According to DFT (r2SCAN), YTl2 [Imma] has a unit-cell volume of 328.7 Å³ and a number of atoms in the cell of 12. According to SG4, V2CGe MAX phase has a unit cell volume (8 atoms) of 92.24 Å³ and a volume per atom of 11.53 Å³. According to PET-OMAD-S (machine-learned potential), Al [R-3c] has a unit cell volume (hexagonal axes, 24 atoms) of 398.4 Å³. At the DFT (r2SCAN) level, TmSc2Cu intermetallic [Pnma] shows a unit cell volume (Z = 4) of 358.7 Å³. At the mBEEF level, TiGeO4 [Cmmm] shows a conventional cell volume (12 atoms) of 119.1 Å³. At the WC level, chalcopyrite ZnSiAs2 shows a volume of the conventional unit cell of 345.4 Å³ and a number of formula units Z of 4. At the DFT-PBEsol level, cesium gallium oxide (Cs3GaO3) [C2/m] shows a cell volume V (28 atoms) of 635.6 Å³ and a volume per atom of 22.70 Å³. At the DFT (r2SCAN) level, BS [I4/m] shows a unit-cell volume (Z = 16) of 436.2 Å³ and a volume per atom of 13.63 Å³. At the DFT-PBEsol level, Rb2KNaCu2As2 [Pm] shows a unit cell volume of 220.3 Å³ and a number of atoms in the cell of 8. According to DFT-PBEsol, C [Fd-3m] has a unit cell volume (8 atoms) of 44.88 Å³. According to PET-OMat-S (machine-learned potential), PrBi2O4I [P4/mmm] has a volume of the unit cell (Z = 1) of 159.0 Å³. According to DFT (r2SCAN), promethium tantalum oxide (PmTaO4) [C2/c] has a unit-cell volume (24 atoms) of 313.4 Å³. According to SevenNet-l3i5 (machine-learned potential), ErAgIn intermetallic [P-62m] has a unit cell volume (Z = 3) of 216.7 Å³ and a volume per atom of 24.08 Å³. According to MACE-MPA-0 (machine-learned potential), RhCu8 intermetallic [I4/mmm] has a unit cell volume of 222.0 Å³ and a number of formula units Z of 2. According to DFT (r2SCAN), Sc4Ir2Au intermetallic [R-3m] has a cell volume V (hexagonal axes) of 403.8 Å³, a number of formula units Z of 3 and a volume per atom of 19.23 Å³. At the DFT (r2SCAN) level, FeTe [P63/mmc] shows a volume of the unit cell (Z = 2) of 80.08 Å³. At the DFT (LDA) level, nickel indium arsenide (Ni2InAs) [Pmn21] shows a unit cell volume (8 atoms) of 113.8 Å³. At the DFT (r2SCAN) level, V5As2Se2 [C2/m] shows a cell volume of 299.0 Å³ and a number of formula units Z of 2. At the r2SCAN+rVV10 level, potassium lead cadmium iodide (K2PbCdI6) [R3] shows a unit cell volume (hexagonal axes, Z = 3) of 1268 Å³. According to r2SCAN+U, lanthanum tungsten oxide (La2WO6) [P212121] has a volume of the conventional unit cell of 553.7 Å³ and a number of atoms in the cell of 36. According to DFT-PBEsol, ordered Sc0.5Al0.5N [R-3m] has a cell volume V (hexagonal axes, 12 atoms) of 117.1 Å³. At the DFT (r2SCAN) level, Ag4CuAu3Sb4 [I-42m] shows a conventional cell volume (24 atoms) of 499.3 Å³. According to DFT-PBE, thallium lanthanum selenide (TlLaSe2) [R-3m] has a volume of the unit cell (hexagonal axes) of 393.1 Å³ and a number of formula units Z of 3. At the SevenNet-0 (machine-learned potential) level, Sb2Ti2O7 [Fd-3m] shows a cell volume V (Z = 8) of 1079 Å³.